First-principles data

Task: estimate the DFT-LDA result for MgZnSe2 (P3m1, no. 156).
Answer: cell volume 94.09 Å³, number of formula units Z 1 and volume per atom 23.52 Å³

Task: estimate the DFT (PBEsol) result for Ba4MgAl (P4/mmm).
Answer: volume of the unit cell 262.6 Å³, number of atoms in the cell 6 and volume per atom 43.77 Å³

Task: estimate the DFT-LDA result for hcp Ar (P63/mmc, no. 194).
Answer: unit cell volume 59.61 Å³ and number of atoms in the cell 2

Q: What does hybrid DFT (HSE06) give for BaYb2NiO5 (Immm, no. 71)?
A: The unit cell volume (Z = 2) is 234.8 Å³.

Task: estimate the hybrid DFT (HSE06) result for CsRbSrSn2S4 (Cm, no. 8).
Answer: unit cell volume (Z = 2) 575.1 Å³

Q: What does hybrid DFT (HSE06) give for La2ScO2 (I4/mmm)?
A: The cell volume (10 atoms) is 278.7 Å³.

Q: What does r2SCAN+rVV10 give for As5Te7I (Cm)?
A: The conventional cell volume (26 atoms) is 789.9 Å³ and the volume per atom is 30.38 Å³.

Q: What does DFT (PBE) give for Zr6CN5 (C2/m, no. 12)?
A: The cell volume V (24 atoms) is 295.1 Å³ and the volume per atom is 12.29 Å³.

Q: What does PET-OMat-S (machine-learned potential) give for ordered PbSnSeTe0.5S0.5 (Pmm2, no. 25)?
A: The volume of the conventional unit cell is 238.5 Å³ and the number of atoms in the cell is 8.

Task: estimate the PET-MAD-S 1.6 (machine-learned potential) result for La4RhAg3 (Pmm2, no. 25).
Answer: unit cell volume 218.6 Å³, number of atoms in the cell 8 and volume per atom 27.32 Å³

Task: estimate the DFT (r2SCAN) result for SrAlInGe2O8 (P3, no. 143).
Answer: unit cell volume (Z = 1) 203.6 Å³ and volume per atom 15.66 Å³

Q: What does DFT (r2SCAN) give for Sc4Co3Ru (P4/mmm, no. 123)?
A: The volume of the conventional unit cell (8 atoms) is 125.9 Å³.